DFT results

crystal, space group, theory, electron mass in the lightest direction [m_e], electron mass in the heaviest direction [m_e], electron density of states mass [m_e], effective density of conduction states at 300 K [per cm³], hole mass [m_e], hole mass in the lightest direction [m_e]
AuSb2O6, P21/c, HSE06, 0.26, 0.41, 0.36, 5.4e+18, 2.9, 1.8